| Compound | Symmetry | Case | Functional | Remark | Result |
|---|---|---|---|---|---|
| SrCu(SO4)2 | P-1 | evaluated at temperature T = 300 K | r2SCAN meta-GGA | - | lattice thermal conductivity 1.8 W/(m K); isotopically pure lattice thermal conductivity 1.8 W/(m K); lattice thermal conductivity in 100 nm grains 1.6 W/(m K); lattice thermal diffusivity 0.76 mm²/s; isochoric heat capacity 2.33 MJ/(m³ K); heat capacity weighted anharmonic linewidth percent of frequency 4.2 |
| ZnIrSbO6 | P42nm | evaluated at temperature T = 300 K | r2SCAN meta-GGA | - | lattice thermal conductivity (a) 16 W/(m K); lattice thermal conductivity (b) 16 W/(m K); lattice thermal conductivity (c) 20 W/(m K) |
| ZnAl2SiO6 | C2/c | evaluated at temperature T = 600 K | r2SCAN meta-GGA | - | lattice thermal conductivity (a) 4.3 W/(m K); lattice thermal conductivity (b) 1.9 W/(m K); lattice thermal conductivity (c) 2.8 W/(m K) |
| Sc4SbN3 | P63/mmc | evaluated at temperature T = 600 K | r2SCAN meta-GGA | metallic, and in good metals electrons carry most of the heat; the lattice part leaves out scattering by electrons, so may be too high | lattice thermal conductivity (a) 6.3 W/(m K); lattice thermal conductivity (b) 6.3 W/(m K); lattice thermal conductivity (c) 2.4 W/(m K) |